Computed values

DFT (r2SCAN) run on Nd5Ir2 (C2/c) finished: elastic modulus c46 = 0.5 GPa
DFT (r2SCAN) run on Mg3In2 (R-3m, rhombohedral) finished: modulus of rigidity (G) = 19.3 GPa, elastic modulus (E) = 50.6 GPa, Poisson's ratio ν = 0.31, ρ_calc = 4.32 g/cm³, bulk modulus = 44.8 GPa, AU = 0.25